Compound; Space group; Method; Result
TaNbO5; Cc; r2SCAN+rVV10; "unit cell volume (Z = 4) 331.8 Å³; volume per atom 11.85 Å³"
Li8Hg3S6; C2; r²SCAN; "unit cell volume 639.9 Å³; number of atoms in the cell 34"
NiAl4; I4/mmm; r²SCAN; unit cell volume (Z = 2) 143.4 Å³
Ba2H2Te; I4/mmm; r2SCAN+rVV10; unit cell volume (Z = 2) 264.5 Å³